{"formula": "trigonal V2Ru3Be", "sg": "No. 164", "xc": "DFT-r2SCAN", "cell volume V [Å³]": 75.12, "number of atoms in the cell": 6}
{"formula": "monoclinic Si3N2P2", "sg": "No. 11", "xc": "PET-OMat-S (machine-learned potential)", "conventional cell volume [Å³]": 208.5, "number of formula units Z": 2}
{"formula": "cubic HfZn3", "sg": "No. 221", "xc": "DFT-r2SCAN", "cell volume (4 atoms) [Å³]": 64.20}
{"formula": "tetragonal Ta2Ga3", "sg": "No. 83", "xc": "PET-OMat-S (machine-learned potential)", "unit-cell volume [Å³]": 165.0, "number of atoms in the cell": 10}
{"formula": "monoclinic Ti2CoSb", "sg": "No. 11", "xc": "DFT-PBEsol", "unit-cell volume (8 atoms) [Å³]": 132.1, "volume per atom [Å³]": 16.51}
{"formula": "diamond cubic silicon", "sg": "No. 227", "xc": "SCC-DFTB (tight binding)", "conventional cell volume (8 atoms) [Å³]": 162.7}
{"formula": "VAl2", "sg": "P6/mmm", "xc": "DFT-r2SCAN", "volume of the unit cell (3 atoms) [Å³]": 43.44}
{"formula": "tetragonal Ni6SbTe2", "sg": "No. 107", "xc": "DFT-r2SCAN", "unit-cell volume [Å³]": 272.7, "number of formula units Z": 2}
{"formula": "zincblende indium antimonide", "sg": "No. 216", "xc": "PET-OMATPES (a learned potential that was trained on r2SCAN), at its own relaxed structure and not DFT's", "volume of the conventional unit cell (8 atoms) [Å³]": 281.4}
{"formula": "tetragonal FeCoNi", "sg": "No. 123", "xc": "MEAM (force field)", "volume of the conventional unit cell (6 atoms) [Å³]": 67.99}
{"formula": "tetragonal VMoCu2Al2", "sg": "No. 99", "xc": "OFR2", "volume of the conventional unit cell (Z = 1) [Å³]": 81.13}
{"formula": "tetragonal IrNi", "sg": "No. 141", "xc": "DFT-r2SCAN", "unit-cell volume [Å³]": 99.41, "number of formula units Z": 4}
{"formula": "orthorhombic Mn3Al3SiGe2", "sg": "No. 42", "xc": "DFT-PBEsol", "unit-cell volume (Z = 4) [Å³]": 448.8}
{"formula": "monoclinic WTi2S6", "sg": "No. 12", "xc": "rev-vdW-DF2", "unit cell volume [Å³]": 339.1, "number of atoms in the cell": 18}
{"formula": "InGa4As2Sb3", "sg": "Imm2", "xc": "DFT-HSE06", "unit cell volume (20 atoms) [Å³]": 551.1}
{"formula": "Ba2CoSbO6", "sg": "P-6m2", "xc": "r2SCAN+U", "conventional cell volume (20 atoms) [Å³]": 274.6}
{"formula": "Na2Ca2MgCo2Si2", "sg": "I4mm", "xc": "r2SCAN+rVV10", "cell volume V [Å³]": 410.0, "number of formula units Z": 2, "volume per atom [Å³]": 22.78}
{"formula": "rhombohedral RaHfBr6", "sg": "No. 148", "xc": "r2SCAN+rVV10", "volume of the unit cell (hexagonal axes, 24 atoms) [Å³]": 751.4, "volume per atom [Å³]": 31.31}
{"formula": "trigonal TaTi2O6", "sg": "No. 149", "xc": "SevenNet-l3i5 (machine-learned potential)", "volume of the conventional unit cell [Å³]": 98.34, "number of atoms in the cell": 9}
{"formula": "delafossite PdCrO2", "xc": "r2SCANh", "unit cell volume (hexagonal axes, Z = 3) [Å³]": 133.7}
{"formula": "NaAgLi2Se2", "sg": "P-4m2", "xc": "DFT-PBE", "volume of the conventional unit cell [Å³]": 129.3, "number of formula units Z": 1}
{"formula": "BeTi", "sg": "Pm-3m", "xc": "PET-OMat-S (machine-learned potential)", "unit-cell volume (Z = 1) [Å³]": 25.20}
{"formula": "monoclinic YMnFeO4", "sg": "No. 10", "xc": "DFT-r2SCAN", "cell volume (Z = 2) [Å³]": 177.2}
{"formula": "orthorhombic VNbN2", "sg": "No. 25", "xc": "DFT-r2SCAN", "unit cell volume [Å³]": 38.91, "number of formula units Z": 1, "volume per atom [Å³]": 9.728}
{"formula": "trigonal Li4Mg2Pd3Si3", "sg": "No. 156", "xc": "DFT-r2SCAN", "unit cell volume (Z = 1) [Å³]": 166.1}
{"formula": "rhombohedral ZrSnO3", "sg": "No. 160", "xc": "DFT-r2SCAN", "unit-cell volume (hexagonal axes, Z = 3) [Å³]": 220.3}
{"formula": "hexagonal HfCu2", "sg": "No. 191", "xc": "DFT (LDA)", "cell volume [Å³]": 41.84, "number of atoms in the cell": 3}
{"formula": "orthorhombic Ti3Ta2B6", "sg": "No. 65", "xc": "DFT-r2SCAN", "unit cell volume (Z = 2) [Å³]": 225.1, "volume per atom [Å³]": 10.23}
{"formula": "rhombohedral La2InFeO6", "sg": "No. 148", "xc": "CAM-B3LYP", "remark": "not the ground state", "cell volume V (hexagonal axes, 30 atoms) [Å³]": 394.5, "volume per atom [Å³]": 13.15}
{"formula": "body-centered cubic molybdenum", "xc": "revPBE", "cell volume V (2 atoms) [Å³]": 31.95}
{"formula": "rhombohedral BeNiF6", "sg": "No. 148", "xc": "r2SCAN+rVV10", "cell volume (hexagonal axes, 24 atoms) [Å³]": 216.0}
{"formula": "monoclinic In2Ti2O7", "sg": "No. 12", "xc": "DFT-r2SCAN", "unit-cell volume (Z = 2) [Å³]": 302.8}